Computed values

crystal & symmetry & case & theory & remark & result \\
\hline
non-crystalline tungsten-boron (64 at.% W and 36 at.% B) & - & - & DFT (r2SCAN) & a learned potential made the glass & density 16.039 g/cm³; mean coordination 11.487; mean bond length 2.615 Å; formation energy 0.059 eV/atom \\
ZrTiCoSi2 & I-4m2 & - & DFT (r2SCAN) & - & density of states within about 0.2 eV of the Fermi level 0.570 states/eV per atom; spin polarisation near the Fermi level 52.94 %; shear modulus (Hill average) 61.46 GPa; Young's modulus (Hill average) 162.4 GPa; elastic constant C11 210.3 GPa; elastic constant C12 131.2 GPa \\
I4/mcm CuAl2(211) on R-3m B6As(10-11) & - & - & r²SCAN+rVV10 & - & shortest distance across 2.10 Å; interface dipole -0.87 eV \\
Hg$_3$SeS$_2$ & Cc, #9 & - & r²SCAN + SOC & The undoped crystal's own electrons and holes change the coefficient by 10 μV/K or more up to 10¹⁹ per cm³ at 300 K, up to 10²⁰ at 600 K and up to 10²⁰ at 900 K, and the second set's often at heavier doping and lower temperature too. Those values, of which some even have their sign reversed, hang on the overlap, and on giving electrons and holes the same relaxation time. r2SCAN can close a real gap & undoped carriers of each sign (300 K) 2.4e+18 per cm³; undoped carriers of each sign (600 K) 8.1e+18 per cm³; undoped carriers of each sign (900 K) 1.8e+19 per cm³ \\
RbKBi2O6 & P4/mmm & (100) surface & DFT (r2SCAN) & - & surface energy 0.7 J/m² \\
Zr2TiS6 & P-31m & - & DFT (LDA) & - & volume 20 Å³ per atom \\
ZrNi$_6$Al & P4/mmm, #123 & (110) plane strained biaxially by -1.5% & MACE-MPA-0 (machine-learned potential) & - & lowest optical phonon at the zone centre (negative if imaginary) 126.6 cm⁻¹ \\
praseodymium oxyiodide (PrOI) & P4/nmm, #129 & temperature: 300 K & r²SCAN+rVV10 & - & lattice thermal conductivity 6.5 W/(m K); isotopically pure lattice thermal conductivity 6.5 W/(m K); lattice thermal conductivity in 100 nm grains 4.6 W/(m K); lattice thermal diffusivity 4.5 mm²/s; isochoric heat capacity 1.43 MJ/(m³ K); heat capacity weighted anharmonic linewidth percent of frequency 1.2 \\
NbOF3 & P-421m & - & r²SCAN+rVV10 & - & mean Bader basin volume (Nb) 9.1 Å³; mean Bader basin volume (O) 14.3 Å³; mean Bader basin volume (F) 14.3 Å³ \\
TiNbAu$_6$ & C2/m, #12 & - & DFT (r2SCAN) & - & sizes of spin moments (with spin-orbit coupling, Ti) 0.54 μB; sizes of spin moments (with spin-orbit coupling, Nb) 0.32 μB \\
tetragonal hafnium oxide & - & substitutional Eu on the Hf site ($\mathrm{Eu_{Hf}}$) & r²SCAN with HSE06 band edges & further charges may be stable & zero phonon line (hole capture at charge -2) 4.15 eV; relaxation energy (hole capture at charge -2) 0.89 eV; mean phonon energy (hole capture at charge -2) 63 meV; lower bound on the Huang Rhys factor (hole capture at charge -2) 14.1; classical barrier to nonradiative capture (hole capture at charge -2) 2.98 eV; emission peak if radiative (hole capture at charge -2) 3.26 eV \\
Sc$_2$GaAlN$_4$ & I$\bar{4}$, #82 & - & BEEF-vdW & doubtful: it includes the strain energy of another functional's geometry & energy of formation -1.2 eV per atom \\
RhZn15 & P-6m2 & - & DFT (r2SCAN) & - & shear modulus 49.8 GPa; Young's modulus 129 GPa; Poisson ratio 0.30; density 8.10 g/cm³; hydrostatic bulk modulus 107 GPa; universal anisotropy index 0.04 \\
Ca4Bi2O & Pnma & - & DFT (r2SCAN) & - & density 4.98 g/cm³; energy above competing phases 42 meV/atom; cohesive energy 3.94 eV/atom \\
CaMgB14 & Imma & B vacancy, site 8h at 0 0.14 0.38 & r²SCAN with HSE06 band edges & - & unpaired electrons (charge +3) 0.00; unpaired electrons (charge +2) 1; unpaired electrons (charge +1) 2; unpaired electrons (charge -2) 1 \\
La6CO5 & C2/m & - & DFT (r2SCAN) & - & wavelength (dip in reflectance) 430 nm; reflectance (dip in reflectance) 10 % \\